DFT results

With r2SCAN + spin-orbit coupling, we obtain for Li4SeO5 (C2/c) a bandgap (r2SCAN, SOC included) of 3.47 eV.
With r2SCAN+rVV10, we obtain for tetragonal AgGaS2 a highest Γ-point phonon frequency including LO-TO splitting of 395 cm-1.